DFT results

Crystal	Space group	Case	Method	Remark	Result
SrCaGe2Se4	P2/m, No. 10	-	DFT (r2SCAN)	without LO-TO splitting	highest phonon wavenumber at q = 0 (without LO–TO splitting) 206 1/cm
AgZnVO4	I-4	electrons	r²SCAN + spin-orbit coupling	-	highest power factor normalised by the relaxation time at room temperature 5.1 ×10¹⁰ W/(m K² s); highest power factor normalised by the relaxation time at 600 K 15 ×10¹⁰ W/(m K² s); highest power factor normalised by the relaxation time at 900 K 26 ×10¹⁰ W/(m K² s)
intermetallic La4Ni2Ru	I-42d, No. 122	-	DFT (r2SCAN)	-	400–700 nm absorption cross section per volume of a sphere in water in the small-particle limit 13 μm²/μm³; 700–1350 nm absorption cross section per volume of a sphere in water in the small-particle limit 3.9 μm²/μm³
barium tin fluoride (BaSnF6)	R-3, No. 148	-	the RPA on formation and cohesion (on r²SCAN's orbitals)	-	RPA cohesive energy 4.47 eV per atom